Calculated properties

With Stillinger-Weber (force field), we obtain for Cd4ZnSSe4 (R3m) a cell volume (hexagonal axes) of 780.6 Å³, a number of formula units Z of 3 and a volume per atom of 26.02 Å³.
With DFT (LDA), we obtain for AlBGa2P4 (P-42m) a volume of the unit cell (8 atoms) of 139.0 Å³ and a volume per atom of 17.37 Å³.
With DFT-PBEsol, we obtain for YSF (Pnma) a volume of the unit cell of 224.7 Å³ and a number of formula units Z of 4.
With r2SCAN+D3(BJ), we obtain for BrF2Li (P63/mmc) a unit-cell volume (Z = 2) of 119.6 Å³.
Calculations on C6LaMn3Th2 (Amm2) with DFT-r2SCAN yield a volume of the unit cell (24 atoms) of 342.5 Å³.
Calculations on AlN3Sc2 (Immm) with DFT-PBEsol yield a volume of the conventional unit cell of 123.9 Å³ and a number of atoms in the cell of 12.
Calculations on TaTi3V2Cu2 (Pmm2) with DFT-r2SCAN yield a conventional cell volume (8 atoms) of 116.9 Å³.
Calculations on ordered Sr2.5Ca0.5NbO4 (I4/mmm) with DFT-r2SCAN yield a unit cell volume (32 atoms) of 472.3 Å³.
With r2SCAN+rVV10, we obtain for Y2ZnTe4 (Pnma) a unit cell volume of 934.1 Å³ and a number of atoms in the cell of 28.
With DFT-r2SCAN, we obtain for BGaNi3Tb (P6/mmm) a cell volume V of 154.3 Å³ and a number of atoms in the cell of 12.
With PET-OMAD-S+D3(BJ) (machine-learned potential), we obtain for MgO4Zn3 (P3m1) a volume of the conventional unit cell of 185.8 Å³, a number of formula units Z of 2 and a volume per atom of 11.61 Å³.
With DFT (LDA), we obtain for CuAu-ordered AsGa2Sb (P-4m2) a volume of the conventional unit cell of 99.79 Å³ and a number of formula units Z of 1.
Calculations on Fe7Ni2 (P-3m1) with DFT-r2SCAN yield a unit cell volume (Z = 1) of 104.5 Å³.
With DFT-r2SCAN, we obtain for TaV2Al4 (I4/mmm) a unit cell volume (14 atoms) of 212.7 Å³.
With PBE+D3(BJ), we obtain for B2NAs (Amm2) a volume of the conventional unit cell of 100.9 Å³, a number of atoms in the cell of 8 and a volume per atom of 12.62 Å³.
Calculations on Cs2RbCoO6 (Fm-3m) with DFT-PBEsol yield a conventional cell volume of 749.8 Å³ and a number of formula units Z of 4.
With DFT-HSE06, we obtain for PdS2F (C2221) a cell volume (16 atoms) of 264.4 Å³.
Calculations on Br4Cl2Li2Zr (Cc) with DFT-r2SCAN yield a unit cell volume (36 atoms) of 967.3 Å³.
Calculations on AgGe20Mg19N40 (P1) with DFT-r2SCAN yield a unit cell volume of 944.0 Å³ and a number of atoms in the cell of 80.
Calculations on CdCu2Se4Si (I-42m) with DFT (LDA) yield a volume of the unit cell (Z = 2) of 344.6 Å³.
With DFT (LDA), we obtain for AlCTiW (P63mc) a unit cell volume of 103.5 Å³ and a number of formula units Z of 2.
With PET-OMat-S (machine-learned potential), we obtain for MnPdNi5 (Imm2) a unit cell volume of 160.2 Å³, a number of formula units Z of 2 and a volume per atom of 11.45 Å³.
Calculations on Hg3PbSe3Te (Cm) with DFT (LDA) yield a cell volume V (Z = 2) of 472.1 Å³ and a volume per atom of 29.51 Å³.
With DFT-HSE06, we obtain for Hf2In5Li4Zn (I4/mmm) a cell volume (24 atoms) of 451.3 Å³.